Simulation summary

compound  space group  theory  net magnetization [Bohr magnetons per atom]
CsNaVF2Br4  I-4m2  MS2  0.1